crystal  space group  system  functional  remark  result
Zr2TeSe2  Immm, #71  -  HSE  -  calculated energy band gap 0.0 eV
Nb2VIn  P4/mmm  -  r²SCAN  -  EFG Vzz (Nb) -0.66 ×10²¹ V/m²; Nb-site field-gradient asymmetry parameter 0.00; size of the Nb NMR quadrupolar coupling CQ 5.11 MHz; highest nuclear quadrupole resonance frequency of niobium 0.852 MHz; EFG Vzz (V) 4.63 ×10²¹ V/m²; V-site field-gradient asymmetry parameter 0.00
Ca3Pd2Sn7  Cmmm, #65  -  r²SCAN  -  energy width ΔE of the hyperbolic window 0.00 eV; avg. Im ε_inter for λ from 800 to 2500 nm 36
ordered Na0.5Li0.5ZnBr3  C2/c, #15  -  r²SCAN+rVV10  -  average electron effective mass 0.39 mₑ
HfZrCr3Mo  R3m, #160  -  PBEsol+DMFT  -  largest persistent d-electron local moment in the paramagnet 0.216 μB; maximum instantaneous local moment of a d shell 2.082 μB; QP mass enhancement 1.237
RuIn3(001)/BaSiF6(10-10) stack  -  -  r²SCAN+rVV10  -  work of separation per unit area 0.42 J/m^2; shortest interfacial contact distance 2.44 Å; interface dipole (ID) 0.25 eV
Sc4Cu3Al  P4/mmm, #123  -  r²SCAN  -  absorption cross section per unit volume of a small sphere in water from 400 to 700 nm 21 μm²/μm³; absorption cross section per unit volume of a small sphere in water from 700 to 1350 nm 9.9 μm²/μm³
Ta2Se5  Pmmn, #59  -3% equibiaxial strain in (001)  HSE06+D3  doubtful  hole effective mass mh* harmonically averaged over directions 0.575 mₑ
BiPoBr  P3m1, #156  -  r²SCAN+rVV10  -  electron DOS mass mde 0.15 mₑ; electron effective density of states (Nc) at room temperature 1.5e+18 cm⁻³; energy difference between the first and second conduction bands 1.06 eV; effective hole mass 0.52 mₑ; hole density-of-states effective mass 0.69 mₑ; effective DOS Nv (T = 300 K) 1.4e+19 cm⁻³
C2N2S  Cmce  -  GGA-PBEsol  doubtful: it includes the strain energy of another functional's geometry  ΔEf 0.6 eV per atom
Ba4CaCu2V4F28  C2, #5  -  r²SCAN+U  -  EFG Vzz (Ca) 2.02 ×10²¹ V/m²; Ca-site field-gradient asymmetry parameter 0.60; size of the Ca NMR quadrupolar coupling CQ 2.00 MHz; highest nuclear quadrupole resonance frequency of calcium 0.412 MHz; EFG Vzz (Cu) -16.2 ×10²¹ V/m²; Cu-site field-gradient asymmetry parameter 0.32
MgPd6Sb2  P-62m, #189  -  r²SCAN  -  Re(ε) at 633 nm -9.7; imaginary part of the relative permittivity at 633 nm 18
CaAu2Zn2  P4/nmm  -  r²SCAN  -  DOS at EF 0.36 per eV per atom
Si2N2O(110)/AlF3(01-12) stack  -  -  r²SCAN+rVV10  -  work of separation per unit area 0.96 J/m^2; shortest interfacial contact distance 1.77 Å; interface dipole (ID) 2.06 eV
Ta8Mo4AsSe23  Cm, #8  -  r²SCAN+rVV10  -  shear elastic modulus 30 GPa
largely disordered Zr3Rh on amorphous Al2O3 with 4.5 O/nm² between them  -  -  r²SCAN with HSE06 band edges  a learned potential made the glass; doubtful  Schottky barrier height for holes 5.214 eV
Ta4Co2C  Fd-3m, #227  -  r²SCAN  -  volume 14 Å³ per atom
ordered CdPbAs0.5PSb0.5  C2, #5  -  PET-OMat-S (machine-learned potential)  -  volume 31 Å³ per atom
CsRhF6  R-3  -  r²SCAN  -  calculated minimum vertical gap between the valence and conduction bands 0.41 eV
Ca3UPu2N6  C2/m, #12  -  r²SCAN  -  absolute local spin moment on U including SOC 0.91 μB; absolute local spin moment on Pu including SOC 3.81 μB; total spin magnetic moment with spin-orbit coupling 9.62 μB per formula unit
CdInAsTe  R3m  -  HSE  -  ΔEf -0.4 eV per atom
K2HfF4Br2  C2/m, #12  -  GGA-PBEsol  -  Voigt–Reuss–Hill shear modulus 5.60 GPa; Hill-averaged Young's modulus 15.01 GPa; Γ-point frequency of the computational cell's topmost phonon branch 579.6 cm^-1; νH 0.341; vL (polycrystal) 2.608 km/s; isotropic aggregate VS 1.281 km/s
ScPtAl4  Cmcm, #63  -  r²SCAN  -  total DOS at the Fermi energy calculated with SOC 0.29 per eV per atom; cohesive energy including spin-orbit coupling 4.63 eV per atom
Pt8Zn  I4/mmm  -  r²SCAN  -  shear elastic modulus 78.7 GPa; Young modulus 214 GPa; Poisson's ratio 0.36; crystallographic density Dx 19.9 g/cc; B 258 GPa; elastic anisotropy index Aᵁ 0.36
Cd4OS3  Pmn21  N on S's site, site 4b at 0.25 0.33 0.11  r²SCAN with HSE06 band edges  -  luminescence band width at room temperature for capture of a hole by the defect with charge -1 0.32 eV
TiP  I4_1md, #109  NM calculation  r²SCAN  -  compression modulus 143 GPa
Nd2(CN2)3  C2/m, #12  -  HSE  4f levels left out  calculated minimum vertical gap between the valence and conduction bands 3.70 eV; bandgap calculated with spin–orbit coupling (SOC) 3.56 eV
C20H26CdN4O12S2  P-1, #2  -  r²SCAN+rVV10  -  valence-band hole effective mass at an angle of 2° to c 9.2 mₑ; effective hole mass 14° away from the [110] direction 40 mₑ
glassy Zr0.89La0.11O1.945  -  -  r²SCAN+rVV10  a learned potential made the glass  dens. 5.532 g/cc; Young modulus 120.114 GPa; cation coordination number (mean) 6.561; bond length averaged over all bonds 2.183 Å; per-atom formation energy -3.675 eV per atom
Co3PtN  Pm-3m, #221  -2% equibiaxial strain in (001)  SevenNet-0 (machine-learned potential)  -  softest optical mode frequency at q = 0 (negative if unstable) 83.52 cm^-1
SrTa2O6(100)/Sr2B2O5(001) stack  -  -  r²SCAN+rVV10  -  work of separation per unit area 1.48 J/m^2; shortest interfacial contact distance 2.24 Å; interface dipole (ID) 1.96 eV
KAgTiF6  P312, #149  -  SevenNet-0+D3(BJ) (machine-learned potential)  -  elastic constant C44 9.54 GPa; νH 0.360; vL (polycrystal) 3.163 km/s; isotropic aggregate VS 1.480 km/s; Debye characteristic temperature from elastic data 192.3 K